DFT results

* tetragonal Ti5Zn2In (I4/mmm, no. 139): r²SCAN Vzz at the Zn nucleus -4.42 ×10²¹ V/m², Zn quadrupolar asymmetry parameter ηQ 0.00, Zn quadrupolar coupling constant CQ (absolute value) 13.0 MHz, highest nuclear quadrupole resonance frequency of zinc 3.91 MHz, Vzz at the In nucleus 2.40 ×10²¹ V/m², In quadrupolar asymmetry parameter ηQ 0.00
* tetragonal Sr4La2MgRu2O12 (P4/nmm, no. 129): r²SCAN Vzz at the Mg nucleus 3.15 ×10²¹ V/m², Mg quadrupolar asymmetry parameter ηQ 0.00, Mg quadrupolar coupling constant CQ (absolute value) 15.2 MHz, highest nuclear quadrupole resonance frequency of magnesium 4.55 MHz
* tetragonal Y2Ni3RuAs4 (P-4m2, no. 115): r²SCAN Vzz at the Y nucleus 0.98 ×10²¹ V/m², Y quadrupolar asymmetry parameter ηQ 0.07, Vzz at the Ru nucleus -7.08 ×10²¹ V/m², Ru quadrupolar asymmetry parameter ηQ 0.00, Ru quadrupolar coupling constant CQ (absolute value) 78.8 MHz, highest nuclear quadrupole resonance frequency of ruthenium 23.6 MHz
* tetragonal LaTc2Al2B (P4/mmm, no. 123): r²SCAN Vzz at the La nucleus -15.4 ×10²¹ V/m², La quadrupolar asymmetry parameter ηQ 0.00, La quadrupolar coupling constant CQ (absolute value) 76.9 MHz, highest nuclear quadrupole resonance frequency of lanthanum 16.5 MHz, Vzz at the Tc nucleus 17.8 ×10²¹ V/m², Tc quadrupolar asymmetry parameter ηQ 0.37
* monoclinic Cs6AuH2Br3 (C2/m, no. 12): r2SCAN+rVV10 Vzz at the H nucleus -0.012 ×10²¹ V/m², H quadrupolar asymmetry parameter ηQ 0.79, H quadrupolar coupling constant CQ (absolute value) 0.0009 MHz, highest nuclear quadrupole resonance frequency of hydrogen 0.0008 MHz
* Pb2CuO2Cl2 (I4/mmm): r2SCAN+U+rVV10 Vzz at the Pb nucleus -3.85 ×10²¹ V/m², Pb quadrupolar asymmetry parameter ηQ 0.00, Vzz at the Cu nucleus -12.5 ×10²¹ V/m², Cu quadrupolar asymmetry parameter ηQ 0.00, Cu quadrupolar coupling constant CQ (absolute value) 66.6 MHz, highest nuclear quadrupole resonance frequency of copper 33.3 MHz
* BaPdZnAl (R3m): r²SCAN Vzz at the Ba nucleus -13.7 ×10²¹ V/m², Ba quadrupolar asymmetry parameter ηQ 0.00, Ba quadrupolar coupling constant CQ (absolute value) 78.2 MHz, highest nuclear quadrupole resonance frequency of barium 39.1 MHz, Vzz at the Pd nucleus 5.62 ×10²¹ V/m², Pd quadrupolar asymmetry parameter ηQ 0.00
* trigonal CsRbZrF6 (P-31c, no. 163): r²SCAN Vzz at the F nucleus 2.06 ×10²¹ V/m², F quadrupolar asymmetry parameter ηQ 0.10